Mg2GeSiAs4 [I-4] by PET-OMat-S (machine-learned potential) => arithmetic mean of the Voigt and Reuss shear moduli 27.41 GPa, aggregate Young's modulus Y (VRH) 70.34 GPa, elastic constant C<sub>11</sub> 84.98 GPa, elastic constant C<sub>12</sub> 40.12 GPa, elastic constant C<sub>13</sub> 42.59 GPa, elastic constant C<sub>33</sub> 68.00 GPa
HfZrS3Te [Pm], sheet, 1 layer by HSE06+D3 => cleaving energy 0.21 J/m²